{"compound": "yttrium zinc germanide YZnGe", "space_group": "No. 194", "method": "r²SCAN", "net magnetic moment [μB/formula unit]": 0.00}
{"compound": "K2O2", "space_group": "P-62m", "method": "r²SCAN", "magnetic moment [μB per formula unit]": 0.00}
{"compound": "Ga2ZnCuNiGd", "space_group": "No. 63", "method": "r²SCAN+rVV10", "remark": "the magnetic order is undecided", "net magnetic moment [μB/formula unit]": 7.41}
{"compound": "Cs2Mg2S3O12", "space_group": "No. 143", "method": "r²SCAN", "total spin moment [μB/formula unit]": 0.00}
{"compound": "BeZr2BN", "space_group": "No. 160", "method": "GGA-PBEsol", "total magnetic moment per formula unit [μ_B]": 0.00}
{"compound": "iron iridium phosphide Fe3IrP8", "space_group": "No. 10", "method": "r²SCAN", "magnetic moment [μB/formula unit]": 0.93}
{"compound": "MnSi2B2O8", "space_group": "No. 150", "method": "r²SCAN+U", "remark": "the magnetic order is undecided", "total spin moment [μB/formula unit]": 0.00}
{"compound": "Mg-Y-Co compound Mg2YCo2", "space_group": "No. 139", "method": "r²SCAN+SOC", "remark": "another spin order may be lower", "total spin moment [μB/formula unit]": 2.61}